## tetragonal dihafnium silicide [I4/mcm, #140]
DFT (r2SCAN) results
unit cell volume: 222.3 Å³
number of formula units Z: 4

## orthorhombic Rh3Si [Pnma, #62]
DFT (r2SCAN) results
unit cell volume (Z = 4): 213.4 Å³

## trigonal Ge4Pb3Si [P3m1, #156]
SevenNet-0 (machine-learned potential) results
unit cell volume: 224.0 Å³
number of atoms in the cell: 8

## tetragonal Ag2AuCu [P4/mmm, #123]
DFT (r2SCAN) results
volume of the conventional unit cell: 63.54 Å³
number of atoms in the cell: 4

## orthorhombic tin dioxide [Fddd, #70]
AM05 results
unit cell volume: 344.5 Å³
number of formula units Z: 8

## orthorhombic CaO5PbTeTi2 [Amm2, #38]
SevenNet-l3i5 (machine-learned potential) results
unit cell volume: 361.4 Å³
number of atoms in the cell: 20

## orthorhombic AuLa2 [Immm, #71]
MACE-MPA-0 (machine-learned potential) results
unit cell volume (6 atoms): 200.7 Å³
volume per atom: 33.44 Å³

## orthorhombic Bi2O6Zn [Pmn2_1, #31]
DFT (r2SCAN) results
unit cell volume (18 atoms): 240.2 Å³

## orthorhombic MoWZr [Imma, #74]
DFT (r2SCAN) results
unit-cell volume (Z = 4): 220.3 Å³

## orthorhombic tantalum disulfide [Fmm2, #42]
rev-vdW-DF2 results
unit cell volume (12 atoms): 234.7 Å³
volume per atom: 19.56 Å³

## rhombohedral CaNaSbTe3 [R3c, #161]
DFT (r2SCAN) results
unit cell volume (hexagonal axes, Z = 6): 1185 Å³

## rhombohedral B2CaO6Sc [R-3, #148]
DFT (r2SCAN) results
volume of the conventional unit cell (hexagonal axes, Z = 3): 339.0 Å³
volume per atom: 11.30 Å³